Simulation summary

Pt<sub>6</sub>CuAl in P4/mmm; r²SCAN; absorptive part of the interband relative permittivity at 0.5 eV 65; absorptive part of the interband relative permittivity at 0.75 eV 47; absorptive part of the interband relative permittivity at 1 eV 45; absorptive part of the interband relative permittivity at 1.25 eV 30; absorptive part of the interband relative permittivity at 1.5 eV 29; absorptive part of the interband relative permittivity at 2 eV 25
Sc<sub>2</sub>Cu<sub>2</sub>Ag in P4/mbm; r²SCAN; absorptive part of the interband relative permittivity at 0.5 eV 113; absorptive part of the interband relative permittivity at 0.75 eV 44; absorptive part of the interband relative permittivity at 1 eV 26; absorptive part of the interband relative permittivity at 1.25 eV 24; absorptive part of the interband relative permittivity at 1.5 eV 19; absorptive part of the interband relative permittivity at 2 eV 8.5
HfRhAl in Pnma; r²SCAN; absorptive part of the interband relative permittivity at 3 eV 15; absorptive part of the interband relative permittivity at 5 eV 7.1